Calculated properties

At the MACE-MPA-0 (machine-learned potential) level, CoN3Sr3 [Cmcm, no. 63] shows a bulk elastic modulus of 60 GPa.